Simulation summary

Ag7Cu3 (space group C2/m)
functional: DFT (r2SCAN)
cell volume V (20 atoms): 311.2 Å³

Mn5Ga (space group Cmmm)
functional: DFT (r2SCAN)
cell volume V (Z = 2): 175.7 Å³

tetragonal Th<sub>2</sub>O<sub>2</sub>Te (space group I4/mmm, tetragonal)
functional: DFT (PBEsol)
cell volume V: 200.6 Å³
number of atoms in the cell: 10

monoclinic Cu<sub>2</sub>Sc<sub>2</sub>STe<sub>3</sub> (space group C2, monoclinic)
functional: DFT (r2SCAN)
cell volume V: 373.8 Å³
number of formula units Z: 2

hexagonal RbVCl<sub>3</sub> (space group P6<sub>3</sub>/mmc, hexagonal)
functional: DFT (r2SCAN)
cell volume V: 264.0 Å³
number of formula units Z: 2

AgAl3In2Se8 (space group P-4)
functional: PET-OMAD-S+D3(BJ) (machine-learned potential)
cell volume V (Z = 1): 340.7 Å³
volume per atom: 24.34 Å³

cubic V<sub>3</sub>W (space group Fm-3m, cubic)
functional: DFT (PBEsol)
cell volume V: 217.4 Å³
number of formula units Z: 4
volume per atom: 13.59 Å³

orthorhombic YC (space group Cmcm, orthorhombic)
functional: DFT (LDA)
cell volume V (Z = 4): 122.4 Å³

tetragonal Gd<sub>2</sub>CuO<sub>4</sub> (space group I4/mmm, tetragonal)
functional: r2SCAN+U
cell volume V (Z = 2): 179.1 Å³

cubic BaSrDyNbO<sub>6</sub> (space group F-43m, cubic)
functional: DFT (PBE)
cell volume V: 608.8 Å³
number of atoms in the cell: 40

SnSi3 (space group R3m)
functional: GFN1-xTB (tight binding)
cell volume V (hexagonal axes): 289.5 Å³
number of formula units Z: 3

cubic Ag<sub>3</sub>AsSe<sub>4</sub> (space group P-43m, cubic)
functional: OFR2
cell volume V: 203.8 Å³
number of atoms in the cell: 8

monoclinic LiZrCl<sub>4</sub> (space group P2/m, monoclinic)
functional: HSE06+D3
cell volume V: 255.4 Å³
number of atoms in the cell: 12
volume per atom: 21.28 Å³

CaZnO2 (space group Pnma)
functional: rigid-ion Morse (force field)
cell volume V: 185.7 Å³
number of atoms in the cell: 16

cubic SrSnO<sub>3</sub>
functional: hybrid DFT (HSE06)
cell volume V: 66.91 Å³
number of atoms in the cell: 5

monoclinic Ir<sub>2</sub>NiGe<sub>4</sub> (space group C2/m, monoclinic)
functional: DFT (PBEsol)
cell volume V (Z = 2): 228.7 Å³
volume per atom: 16.33 Å³

tetragonal Co<sub>8</sub>Pt (space group I4/mmm, tetragonal)
functional: hybrid DFT (HSE06)
remark: doubtful: the cells may differ in a second way, such as a distortion that only some of them made, so their differences needn't come from the stated change
cell volume V (18 atoms): 223.2 Å³

orthorhombic Ba<sub>2</sub>GeH<sub>4</sub> (space group Fmm2, orthorhombic)
functional: hybrid DFT (HSE06)
cell volume V (Z = 4): 537.9 Å³
volume per atom: 19.21 Å³

trigonal TiZrC (space group P3m1, trigonal)
functional: GAM
cell volume V (3 atoms): 45.53 Å³

Cd3Mg2STe4 (space group R3m)
functional: PET-OMAD-S (machine-learned potential)
cell volume V (hexagonal axes): 951.4 Å³
number of formula units Z: 3
volume per atom: 31.71 Å³

trigonal Ga<sub>12</sub>OS<sub>11</sub> (space group P321, trigonal)
functional: HSE06+D3
cell volume V: 974.9 Å³
number of atoms in the cell: 48

tetragonal Zr<sub>2</sub>CoRh (space group P4/mmm, tetragonal)
functional: DFT (r2SCAN)
cell volume V: 68.46 Å³
number of atoms in the cell: 4

orthorhombic Au<sub>17</sub>InAl<sub>18</sub>S<sub>36</sub> (space group Amm2, orthorhombic)
functional: hybrid DFT (HSE06)
cell volume V (Z = 2): 2815 Å³

rhombohedral Sr<sub>2</sub>PdAg (space group R3m, rhombohedral)
functional: hybrid DFT (HSE06)
cell volume V (hexagonal axes): 430.1 Å³
number of atoms in the cell: 12